PdGa2Cl6 (space group Fm-3m)
functional: r2SCAN+rVV10
volume: 24 Å³ per atom

lithium cesium molybdate (space group I-4, no. 82)
functional: r2SCAN
energy of formation: -2.3 eV per atom

CrB-type nickel monoboride, under an applied pressure of 12 GPa
functional: PBEsol
electron-phonon coupling constant λ: 0.213
electrons' mean free path at 300 K: 13.03 nm

barium zirconium tin oxide (Ba4ZrSnO8) (space group Cmmm, no. 65)
functional: the RPA on the volume (on PBEsol's orbitals)
volume by the RPA: 16.60 Å³ per atom

Ga2AlP3 (space group P3m1), on the lattice of Ga2AlAs3
functional: HSE06@PBE
theoretical smallest direct gap: 1.926 eV

calcium protactinium silicide (Ca2PaSi6) (space group P-3m1, no. 164)
functional: r2SCAN
energy of formation: -0.4 eV per atom

CuTlSe2 (space group I-42d)
functional: PBEsol
shear modulus (Hill average): 18.92 GPa
Young's modulus (Hill average): 51.05 GPa
elastic constant C11: 70.38 GPa
elastic constant C12: 49.49 GPa
elastic constant C13: 48.98 GPa
elastic constant C33: 71.63 GPa

rubidium tungsten chloride (Rb2WCl6) (space group Fm-3m, no. 225), at the lattice parameters of Cs2WCl6
functional: LDA
density of states within about 0.2 eV of the Fermi level: 1.056 states/eV per atom